First-principles data

Calculations on SnGeHfZrO6 (space group #160) with DFT-PBE yield a conventional cell volume (hexagonal axes, 30 atoms) of 443.3 Å³.

With r²SCAN+U, we obtain for quadruple perovskite LaCu3Mn4O12 a unit cell volume of 392.0 Å³, a number of formula units Z of 2 and a volume per atom of 9.800 Å³.

With DFT-r2SCAN, we obtain for Zr3P2O3 (space group #63) a volume of the conventional unit cell of 568.0 Å³, a number of atoms in the cell of 32 and a volume per atom of 17.75 Å³.

Calculations on Y5SiSe4 (space group I4/m) with DFT-PBEsol yield a conventional cell volume of 466.4 Å³ and a number of formula units Z of 2.

Calculations on MgBe7Te8 (space group #216) with r²SCAN+rVV10 yield a volume of the unit cell (64 atoms) of 1521 Å³.

Calculations on InS (space group #194) with PET-OMAD-S+D3(BJ) (machine-learned potential) yield a cell volume V of 197.6 Å³ and a number of formula units Z of 4.

With MACE-MPA-0 (machine-learned potential), we obtain for HfNi6As (space group #123) a unit-cell volume of 97.83 Å³ and a number of formula units Z of 1.

Calculations on LiVF3 (space group #161) with DFT-r2SCAN yield a conventional cell volume (hexagonal axes, Z = 6) of 324.0 Å³.

With DFT (LDA), we obtain for Si4Ge3 (space group C2/m) a volume of the unit cell (14 atoms) of 262.4 Å³.

With r²SCAN+D3(BJ)-ATM, we obtain for BeZn2Te3 (space group #36) a unit cell volume of 625.2 Å³ and a number of formula units Z of 4.

With DFT-r2SCAN, we obtain for BaO (space group #136) a unit-cell volume of 216.3 Å³, a number of atoms in the cell of 8 and a volume per atom of 27.04 Å³.

With DFT-r2SCAN, we obtain for BaY2ZnO5 (space group Pnma) a unit-cell volume (Z = 4) of 497.9 Å³ and a volume per atom of 13.83 Å³.

With MACE-MPA-0 (machine-learned potential), we obtain for TiV4Pt5 (space group #123) a cell volume V (Z = 1) of 145.0 Å³ and a volume per atom of 14.50 Å³.

Calculations on Ti2AuC (space group #129) with DFT (LDA) yield a volume of the conventional unit cell of 104.8 Å³ and a number of formula units Z of 2.

Calculations on NaCuPS4 (space group I-4) with PET-OMat-S (machine-learned potential) yield a unit cell volume of 327.5 Å³ and a number of formula units Z of 2.

With r²SCAN+rVV10, we obtain for CrNi5 (space group #65) a volume of the unit cell of 128.5 Å³, a number of atoms in the cell of 12 and a volume per atom of 10.71 Å³.

Calculations on Tm2Rh3Ge5 (space group #15) with DFT-r2SCAN yield a unit cell volume of 696.4 Å³ and a number of formula units Z of 4.

Calculations on Ta3S4 (space group #164) with r²SCAN+rVV10 yield a unit cell volume (7 atoms) of 119.0 Å³ and a volume per atom of 17.00 Å³.

With DFT (LDA), we obtain for Ca3In2As4 (space group C2/m) a conventional cell volume of 431.2 Å³ and a number of formula units Z of 2.

With PET-OMat-S (machine-learned potential), we obtain for Hf2Al (space group #140) a conventional cell volume (Z = 4) of 244.5 Å³.

Calculations on Ga11O15N (space group #1) with DFT-r2SCAN yield a volume of the unit cell of 279.2 Å³ and a number of formula units Z of 1.

Calculations on Hg2O (space group #56) with r²SCAN+rVV10 yield a volume of the conventional unit cell (12 atoms) of 240.7 Å³.

Calculations on WMo2N3 (space group #194) with MACE-MPA-0 (machine-learned potential) yield a cell volume V (12 atoms) of 119.5 Å³.

With DFT (LDA), we obtain for MgSnO3 (space group #161) a volume of the conventional unit cell (hexagonal axes) of 327.0 Å³ and a number of atoms in the cell of 30.

With PET-OMat-S (machine-learned potential), we obtain for CaAg2AlSe4 (space group I222) a unit cell volume of 389.0 Å³, a number of formula units Z of 2 and a volume per atom of 24.31 Å³.

Calculations on InGaN2 (space group #122) with PET-OMAD-S (machine-learned potential) yield a unit-cell volume of 212.8 Å³ and a number of formula units Z of 4.

Calculations on BaVS3 (space group #194) with DFT-r2SCAN yield a cell volume V of 440.0 Å³ and a number of formula units Z of 4.

With PBE+D3(BJ), we obtain for Se (space group #221) a conventional cell volume (1 atom) of 21.76 Å³.

With DFT-HSE06, we obtain for PdIn2Br4Cl2 (space group #139) a unit cell volume (18 atoms) of 536.5 Å³ and a volume per atom of 29.80 Å³.

Calculations on SnCdO2 (space group #99) with PBE+D3(BJ) yield a unit cell volume (Z = 1) of 68.12 Å³.

Calculations on NaGaH4 (space group #63) with r²SCAN+rVV10 yield a cell volume of 303.1 Å³ and a number of atoms in the cell of 24.

With r²SCAN+U, we obtain for Mn7Si3O14 (space group P21) a unit cell volume of 550.1 Å³ and a number of atoms in the cell of 48.